DFT results

With r2SCAN+rVV10, we obtain for C4H10BaN8O6 in P-1 a CB effective mass m_n* within the layers of 32 m_e, a density of states effective mass for electrons of 14 m_e, an effective density of states for electrons at T = 300 K of 1.3e+21 per cm³, a splitting between the lowest and second-lowest conduction bands of 0.02 eV, an effective mass of holes of 43 m_e and an intralayer hole effective mass of 33 m_e. With r2SCAN+U and HSE06, we obtain for RbVOF3 in Pbam a high-frequency dielectric constant ε_∞ of 2.28, an ionic dielectric constant ε_ion of 3.91, an optical refractive index of 1.51, an optical birefringence of 0.070, an electronic zero-frequency reflectivity R(0) of 0.041 and an electronic polarisability of 6.92 Å³ per formula unit. Calculations on Fe5Co2Pt in R3m (+4.5% biaxial strain in the (0001) plane) with r2SCAN meta-GGA yield an atomic volume of 13.0 Å3/atom. With DFT (PBEsol), we obtain for Cr5Ir in P4/mmm (at 8 GPa) a volume change of -2.625 %. With r2SCAN+rVV10, we obtain for the neutral cadmium vacancy (V_{Cd}) in Cd3Zn7Cl16 in Pm a change in total supercell magnetisation on introducing a vacancy of 0.00 Bohr magnetons. Calculations on MnIrBr6 in R-3 (temperature: 300) with Boltzmann equation in r2SCAN yield a mean phonon Γ/ω (r2SCAN, 300 K) of 3.1 % and a r2SCAN BTE coherent share of κ_lat at 300 K of 9.00 %. Calculations on AuV2O6 in P-1 with r2SCAN+U yield a density of states effective mass for electrons of 3.8 m_e, an effective density of states for electrons at T = 300 K of 1.9e+20 per cm³, a separation between the lowest conduction band and the next one of the same spin of 0.62 eV, an effective mass of holes of 15 m_e, a hole DOS mass m_dh of 17 m_e and a N_v at 300 K of 1.7e+21 per cm³. With r2SCAN+rVV10 with HSE06 band edges, we obtain for P on In's site in In2AsP in I-42d (in the growth that favours it most) a formation energy E_f of the defect with charge +2 for a Fermi level at the top of the valence band of 0.50 eV, a formation energy E_f of the defect with charge +1 for a Fermi level at the top of the valence band of 1.13 eV, a formation energy E_f of the defect with charge 0 for a Fermi level at the top of the valence band of 1.91 eV and a formation energy E_f of the defect with charge -1 for a Fermi level at the top of the valence band of 3.31 eV. With r2SCAN meta-GGA, we obtain for KNa2P3O9 in P-1 a Froehlich coupling parameter of the electron polaron of 3.72, an E_b (electron polaron) of 172 meV, an electron polaron mass of 1.2 m_e, a valence-band Fröhlich constant of 14.1 and an average LO phonon energy of 44 meV. With HSE06 hybrid DFT, we obtain for a (010)-oriented surface of Li2GeO3 in Cmc21 (terminated by O over 2 Li, from the bulk band edges) a surface electron affinity χ of 2.21 eV. Calculations on Au2In2Bi in P3m1 with DFT-LDA (remark: doubtful: it includes the strain energy of another functional's geometry) yield a formation enthalpy of 0.06 eV per atom. Calculations on BaWF6 in C2/m with r2SCAN+U yield a mass per unit volume of 5.98 g/cm3.